Computed values

Within r2SCAN+rVV10 with HSE06 band edges, a film of InTaO<sub>4</sub>(110) (P2/c) on InAs(110) (F-43m) is found to have a valence band offset E<sub>v</sub>(InTaO<sub>4</sub>) − E<sub>v</sub>(InAs) of -2.89 eV and a conduction band offset E<sub>c</sub>(InTaO<sub>4</sub>) − E<sub>c</sub>(InAs) of 2.17 eV.
P21/m HfS3(001) on I-42d CuGaS2(110) was studied in r2SCAN+rVV10 with HSE06 band edges, where its valence band offset E<sub>v</sub>(HfS<sub>3</sub>) − E<sub>v</sub>(CuGaS<sub>2</sub>) equals -1.26 eV and its conduction band offset E<sub>c</sub>(HfS<sub>3</sub>) − E<sub>c</sub>(CuGaS<sub>2</sub>) equals -1.51 eV.